Simulation summary

crystal & symmetry & theory & result \\
\hline
Ba2CaBi2 & Cmc21 & r2SCAN & n (E ∥ a) 2.939; refractive index for light polarized along the b axis 2.874; n (E ∥ c) 2.916 \\
Ag3Cu3P2S8 & P1 & r2SCAN & refractive index for light polarized at θ = 29° from z and φ = −95° from x 2.709; refractive index for light polarized at θ = 61° from z and φ = 96° from x 2.721; refractive index for light polarized at θ = 85° from z and φ = 4° from x 2.789 \\
BaSnGe3O9 & P-6c2 & r2SCAN & ordinary refractive index 1.743; n (E ∥ c) 1.738 \\
Ga2Te2Se & Cc & r2SCAN and r2SCAN+rVV10 & refractive index for light polarized at θ = 85° from z and φ = 180° from x 2.873; refractive index for light polarized along the b axis 2.916; refractive index for light polarized at θ = 5° from z and φ = 0° from x 3.027 \\